Simulation summary

CsMnSb (P4/nmm) was studied in PBE, where its total spin moment equals 0.00 μB/formula unit.
Within r²SCAN, Ba3Pt2Zn3 (Cmcm, no. 63) is found to have a total spin moment of 0.00 μB/formula unit.
CsCr2F6 (Imma, no. 74) was studied in PBE+U, where its total spin moment equals 7.00 μB/formula unit.
Within PBE, LiFe6Ge4 (R-3m, no. 166) is found to have a total spin moment of 0.00 μB/formula unit.
Within r²SCAN, NaLaScSbO6 (Pc) is found to have a total spin moment of 0.00 μB/formula unit.
Within LDA, Ti2CoIn (F-43m, no. 216) (remark: another spin order may be lower) is found to have a total spin moment of 1.99 μB/formula unit.
Within r2SCAN+U, La2MnTiO6 (Fm-3m, no. 225) is found to have a total spin moment of 0.00 μB/formula unit.
LuRh2Cd2 (I4/mmm, no. 139) was studied in r²SCAN, where its total spin moment equals 0.00 μB/formula unit.
Within r2SCAN+rVV10, Ca4Pd3H9 (Immm, no. 71) is found to have a total spin moment of 0.00 μB/formula unit.
Within r²SCAN, EuScS2 (R-3m, no. 166) is found to have a total spin moment of 0.00 μB/formula unit.
Within r²SCAN, MoCoGe (Pnma, no. 62) is found to have a total spin moment of 1.01 μB/formula unit.
Within r²SCAN, Zr4O11H6 (C2, no. 5) is found to have a total spin moment of 0.00 μB/formula unit.
Ni3Fe (Pmmn, no. 59) was studied in r2SCAN+rVV10, where its total spin moment equals 5.18 μB/formula unit.
rhombohedral As2Te3 was studied in rev-vdW-DF2, where its total spin moment equals 0.00 μB/formula unit.
Within r²SCAN, LaCrMoN4 (Pnma, no. 62) is found to have a total spin moment of 0.00 μB/formula unit.
AgBiS2 (P3121, no. 152) was studied in r2SCAN+rVV10, where its total spin moment equals 0.00 μB/formula unit.
Within r2SCANh, Ni2MnGa (Fm-3m, no. 225) is found to have a total spin moment of 5.9 μB/formula unit.
ZrGaGe6 (Pmma, no. 51) was studied in r²SCAN, where its total spin moment equals 0.00 μB/formula unit.
AgMnO2 (C2/m, no. 12) was studied in r2SCAN+rVV10 (remark: not the ground state), where its total spin moment equals 4.0 μB/formula unit.
NH4Na2I3 (Cm, no. 8) was studied in r2SCAN+rVV10, where its total spin moment equals 0.00 μB/formula unit.
Within MS-B86bl, FeCoPd6 (P4/mmm) is found to have a total spin moment of 7.36 μB/formula unit.
CsPO2F2 (Pnma, no. 62) was studied in r2SCAN0, where its total spin moment equals 0.00 μB/formula unit.
Within r2SCAN+SOC, CsOsF6 (R-3, no. 148) (remark: other calculations of this phase find no net moment) is found to have a total spin moment of 2.92 μB/formula unit.
Sc3CoIn3Sn2 (P-62m, no. 189) was studied in r²SCAN, where its total spin moment equals 0.00 μB/formula unit.